First-principles data

Calculations on Cs2SeS (Pmc21) with r2SCAN+rVV10 yield a unit cell volume (8 atoms) of 284.3 Å³.
Calculations on monoclinic Sr<sub>2</sub>GaSn<sub>2</sub> (C2/m) with r2SCAN yield a unit cell volume (20 atoms) of 607.4 Å³.
Calculations on monoclinic In<sub>2</sub>Al<sub>4</sub>AsP<sub>3</sub>Sb<sub>2</sub> (C2) with r2SCAN yield a unit cell volume of 606.4 Å³ and a number of formula units Z of 2.
Calculations on monoclinic Tl<sub>2</sub>CuMn<sub>2</sub>Se<sub>6</sub> (C2/m) with r2SCAN yield a unit cell volume of 532.0 Å³ and a number of atoms in the cell of 22.
With r2SCAN, we obtain for V5GaC2 (Immm) a unit cell volume (Z = 2) of 181.0 Å³.
With r2SCAN, we obtain for monoclinic V<sub>8</sub>Al<sub>3</sub> (C2/m) a unit cell volume (Z = 2) of 303.2 Å³.
With r2SCAN, we obtain for Pb2CdS2Se (P1) a unit cell volume of 161.6 Å³ and a number of formula units Z of 1.
With r2SCAN+rVV10, we obtain for monoclinic erbium iodide (C2/m) a unit cell volume of 665.4 Å³ and a number of atoms in the cell of 16.
Calculations on tetragonal YTi<sub>2</sub>Pt<sub>9</sub> (P4/mmm) with r2SCAN yield a unit cell volume (Z = 1) of 189.1 Å³.
With r2SCAN, we obtain for ZrAuIn (F-43m) a unit cell volume of 270.5 Å³ and a number of formula units Z of 4.
Calculations on hexagonal ZrCo<sub>6</sub>Ge<sub>6</sub> (P6/mmm) with PBE yield a unit cell volume (13 atoms) of 173.0 Å³.
Calculations on 4H-cadmium iodide with PET-OMat-S+D3(BJ) (machine-learned potential) yield a unit cell volume of 214.4 Å³ and a number of formula units Z of 2.
Calculations on Ba2AsF (R-3m) with r2SCAN+rVV10 yield a unit cell volume (hexagonal axes) of 348.8 Å³ and a number of formula units Z of 3.
Calculations on La5P4As (Immm) with SevenNet-0 (machine-learned potential) yield a unit cell volume of 561.6 Å³ and a number of formula units Z of 2.
Calculations on orthorhombic Sc<sub>2</sub>Pd<sub>8</sub>Si (Immm) with r2SCAN yield a unit cell volume (Z = 2) of 346.9 Å³ and a volume per atom of 15.77 Å³.
Calculations on orthorhombic Ti<sub>6</sub>Ru<sub>5</sub>Ir (Immm) with r2SCAN yield a unit cell volume (Z = 2) of 346.8 Å³.
Calculations on monoclinic Ag<sub>2</sub>PbSiSe<sub>2</sub>Te<sub>2</sub> (C2) with HSE06 yield a unit cell volume (Z = 2) of 462.3 Å³.
Calculations on monoclinic CaHg<sub>2</sub>O<sub>3</sub> (C2/c) with r2SCAN+rVV10 yield a unit cell volume (Z = 4) of 375.4 Å³.
With r2SCAN+rVV10, we obtain for hexagonal SiC<sub>3</sub> (P-6m2) a unit cell volume of 49.68 Å³ and a number of formula units Z of 1.
With r2SCAN, we obtain for ScPt5 (Cmmm) a unit cell volume (Z = 2) of 187.7 Å³ and a volume per atom of 15.64 Å³.
With r2SCAN+rVV10, we obtain for Ir(SH)S (P21/m) a unit cell volume of 131.1 Å³ and a number of atoms in the cell of 8.
With PBE+D3(BJ), we obtain for Zn2SeTe (P3m1) a unit cell volume of 101.8 Å³ and a number of formula units Z of 1.
With PET-OMAD-S (machine-learned potential), we obtain for hexagonal Ba<sub>2</sub>PdCuSb<sub>2</sub> (P-6m2) a unit cell volume of 172.3 Å³ and a number of formula units Z of 1.
With PBEsol, we obtain for CoGa2 (Fddd) a unit cell volume of 658.1 Å³ and a number of formula units Z of 16.